DFT results

BaSrCa2O4 in Cmmm by DFT-HSE06 (remark: doubtful: the cell and its end members may not have kept one structure) -> formation energy referenced to the Cmmm phases of BaSr3O4 and BaCa3O4 45.74 meV atom⁻¹